Calculated properties

compound	space group	theory	unit cell volume (12 atoms) [Å³]	volume per atom [Å³]
VNiSi	Pnma	r²SCAN	146.3	12.19